DFT results

Q: What does r2SCAN give for samarium scandate (space group Pnma) (remark: 4f levels left out)?
A: The energy above hull is 0.0 meV/atom and the density is 6.37 g/cm³.

Task: estimate the r2SCAN result for Tb(IO<sub>3</sub>)<sub>3</sub> (space group P2<sub>1</sub>/c) (remark: 4f levels left out).
Answer: energy above hull 0.0 meV/atom, density 5.74 g/cm³ and formation energy with spin-orbit coupling -1.054 eV/atom
When Tb(IO3)3 (phase not stated) is measured, the density is 5.75 g/cm³ (calculated X-ray density) and the formation enthalpy is -1364 kJ/mol, or -1.087 eV/atom (298.15 K).

Task: estimate the r2SCAN result for Ba<sub>6</sub>PoO<sub>8</sub> (space group Fm-3m).
Answer: energy above hull 7 meV/atom, cohesive energy 4.96 eV/atom, density 5.97 g/cm³ and formation energy with spin-orbit coupling -2.447 eV/atom

Task: estimate the r2SCAN result for melilite-type Er<sub>2</sub>Be<sub>2</sub>GeO<sub>7</sub> (remark: 4f levels left out).
Answer: energy above hull 0.0 meV/atom and density 6.99 g/cm³

Task: estimate the r2SCAN+rVV10 result for PtB<sub>2</sub>S<sub>4</sub>O<sub>16</sub> (space group P-1).
Answer: energy above hull 6 meV/atom, cohesive energy 4.80 eV/atom, density 3.53 g/cm³ and formation energy with spin-orbit coupling -1.464 eV/atom

Task: estimate the r2SCAN+rVV10 result for HgGa<sub>2</sub>TeS<sub>3</sub> (space group P1).
Answer: energy above hull 52 meV/atom, cohesive energy 3.22 eV/atom, density 5.39 g/cm³ and formation energy with spin-orbit coupling -0.578 eV/atom

Q: What does r2SCAN+rVV10 give for CoTa<sub>2</sub>S<sub>6</sub> (space group C2/m)?
A: The energy above hull is 48 meV/atom, the cohesive energy is 5.39 eV/atom, the density is 5.93 g/cm³ and the formation energy with spin-orbit coupling is -0.927 eV/atom.

Q: What does r2SCAN+rVV10 give for C12H10CuN2O6 (space group Cc)?
A: The energy above hull is 211 meV/atom, the cohesive energy is 5.14 eV/atom and the density is 1.99 g/cm³.

Q: What does r2SCAN give for ZnSnF<sub>4</sub> (space group C2/c)?
A: The energy above hull is 64 meV/atom, the cohesive energy is 3.81 eV/atom, the density is 5.12 g/cm³ and the formation energy with spin-orbit coupling is -2.428 eV/atom.

Q: What does r2SCAN give for Li<sub>3</sub>AgPu<sub>2</sub>S<sub>6</sub> (space group C2/m)?
A: The energy above hull is 7 meV/atom, the cohesive energy is 4.15 eV/atom, the density is 5.58 g/cm³ and the formation energy with spin-orbit coupling is -1.507 eV/atom.

Q: What does r2SCAN+rVV10 give for C<sub>18</sub>H<sub>12</sub>FeN<sub>5</sub>O<sub>3</sub> (space group P2<sub>1</sub>)?
A: The energy above hull is 259 meV/atom, the cohesive energy is 5.34 eV/atom and the density is 1.75 g/cm³.

Task: estimate the r2SCAN+rVV10 result for C<sub>8</sub>H<sub>8</sub>Ag<sub>2</sub>N<sub>6</sub>O<sub>11</sub>Zn (space group P-1).
Answer: energy above hull 183 meV/atom, cohesive energy 4.79 eV/atom and density 2.97 g/cm³

Task: estimate the r2SCAN+U result for Ni<sub>5</sub>V(PO<sub>4</sub>)<sub>6</sub> (space group R3).
Answer: energy above hull 120 meV/atom and density 3.60 g/cm³

Q: What does r2SCAN+rVV10 give for Rb6ZnS4 (space group P63mc)?
A: The energy above hull is 0.0 meV/atom, the cohesive energy is 2.98 eV/atom and the density is 3.36 g/cm³.

Q: What does r2SCAN give for CoCrS<sub>3</sub> (space group P2<sub>1</sub>/m)?
A: The energy above hull is 66 meV/atom, the cohesive energy is 4.14 eV/atom and the density is 4.22 g/cm³.

Task: estimate the r2SCAN result for Ti2Ru3As2 (space group R3m).
Answer: energy above hull 29 meV/atom, cohesive energy 5.54 eV/atom and density 8.66 g/cm³